First-principles data

## amorphous Hf67Zr33 oxynitride with 14% N
r2SCAN+rVV10 results
remark: a learned potential made the glass
harmonic heat capacity (500 K): 0.357 J/(g K)
harmonic heat capacity (600 K): 0.369 J/(g K)

## Ti$_{3}$Ru (Immm, no. 71)
r²SCAN results
volume: 15.7 Å³/atom

## CuCo$_{2}$F$_{6}$ (P4$_{2}$/mnm, no. 136)
r2SCAN+U results
energy above hull: 15 meV/atom
density: 4.76 g/cm³

## Ba$_{2}$Sr$_{3}$Sb$_{4}$ (P2$_{1}$/c, no. 14)
r2SCAN+rVV10 shifted to the HSE06 gap results
calculated onset above band gap: 0.18 eV
onset of direct absorption at 10 per μm: 2.10 eV
direct absorption at 589 nm: 11 per μm
efficiency of an ideal solar cell 0.5 μm thick by direct absorption: 23.0 %